DFT results

Calculations on InRuY2C in No. 123 with r2SCAN meta-GGA yield an interband ε2 at 0.5 eV of 31, an interband ε2 at 0.75 eV of 22, an interband ε2 at 1 eV of 19, an interband ε2 at 1.25 eV of 18, an interband ε2 at 1.5 eV of 20 and an interband ε2 at 2 eV of 19.
With r2SCAN meta-GGA, we obtain for CaRhIr in Imma a Bader volume averaged over Ca sites of 12.3 Å^3, a Bader volume averaged over Rh sites of 19.2 Å^3 and a Bader volume averaged over Ir sites of 21.4 Å^3.
Calculations on the (110) face of Mo2InBi3O12 in No. 15 (terminated by O over O, Mo, half a layer of O, O, O, Bi and Bi, from the bulk band edges) with r2SCAN meta-GGA yield a surface electron affinity of 5.16 eV.
Calculations on germane (GeH4) in No. 217 with B3PW91 yield a computed direct gap Eg,dir of 9.715 eV.
With r2SCAN meta-GGA, we obtain for PbBi2Nb2O9 in I4/mmm a MCIA on GaN(0001) (mismatch ≤ 2%) of 70 Å² and a misfit strain for the best simple lattice match to GaN(0001) of 22.3 %.
Calculations on PtSi2 in No. 58 with r2SCAN meta-GGA yield an RMS Fermi speed of 0.54 ×10⁶ m/s, a ħω_ln of 18 meV, a λ-weighted rms phonon frequency √⟨ω²⟩ of 26 meV, an EPC constant λ × second moment of the phonon energy ⟨ω²⟩ of 280 meV², a λ-weighted median phonon energy of 15 meV and a phonon cutoff energy of 57 meV.
Calculations on Ba(PF6)Cl in R3m with r2SCAN meta-GGA yield an electric field gradient (EFG) Vzz at chlorine nuclei of -4.99 ×10²¹ V/m², an asymmetry parameter η of the Cl EFG tensor of 0.00, a magnitude of e²qQ/h at the Cl site of 9.86 MHz and a maximum chlorine nuclear quadrupole resonance (NQR) frequency of 4.93 MHz.
Calculations on AlB2-type holmium diboride with r2SCAN meta-GGA yield an electrical resistivity at 300 K of 14.0 μΩ-cm.